Computed values

| formula | space group | case | experimental value | method | result |
|---|---|---|---|---|---|
| In₄S₂SeTe₃ | P1 | ε_biax = -1% in the (010) plane | - | HSE06 | calculated VBM–CBM gap 1.86 eV |
| BaBr₆K₂ | P-1 | - | - | r²SCAN+rVV10 | K-site Vzz 0.54 ×10²¹ V/m²; η of the EFG at K 0.66; magnitude of CQ(K) 0.794 MHz; highest NQR transition frequency for K 0.425 MHz; Ba-site Vzz 8.79 ×10²¹ V/m²; η of the EFG at Ba 0.59 |
| Bi₂O₆U | P-3m1 | ε_biax = +2% in the (0001) plane | - | PBEsol+SOC | hole conductivity effective mass (directional harmonic mean) 1.728 m₀; elastic strain energy 7.979 meV per atom; mean in-plane stress σ∥ (positive = tensile) 4.545 GPa |
| AlInSe₄Zn | I-4 | - | - | r²SCAN+rVV10 | effective mass of holes in the a–b plane 0.68 m₀; mh* (∥ c) 0.89 m₀ |
| Cu2S | Pnma | - | Cu2S (γ (chalcocite), P21/c): smallest direct gap = 1.7 eV (film, 300 K, transmission and reflection) | r2SCAN | calculated smallest valence-to-conduction band separation at the same k-point 0.83 eV |
| 3R-tungsten disulfide | - | [11-20], [0001] shear strain component = +4.5% | - | HSE06+D3 | min. optical phonon freq. at Γ (imag. as negative) 308.8 cm-1 |
| PbSe(100)/AgSbF₆(100) heterojunction | - | - | - | r²SCAN+rVV10 with HSE06 band edges | valence band discontinuity ΔEv (positive if higher in the film) 3.11 eV |
| C₄H₆O₄ | P2₁/c | - | - | vdW-DF2 | ΔHf -0.66 eV per atom |
| Ag | Fm-3m | - | a = 4.09 Å (fcc), density = 10.5 g/cm³ (cubic close-packed) | r2SCAN | a 4.105 angstrom; calculated density 10.36 g/cm3; average nearest-neighbor distance 2.902 angstrom; minimum distance from Ag to its nearest neighbors 2.902 angstrom; maximum first-shell bond length around silver 2.902 angstrom |
| HfNb₂Ta | Fm-3m | - | - | r2SCAN | density of states at the Fermi level with spin-orbit coupling 1.65 per eV per atom; atomisation energy per atom including spin-orbit effects 6.48 eV per atom |
| Al₃AuCuNiZr₃ | P-6 | - | - | r2SCAN | average interband contribution to Im(ε) in the 800–2500 nm range 42 |
| Ag₂AuLa₃ | Cmmm | - | - | r2SCAN | volume 27.4 Å³/atom |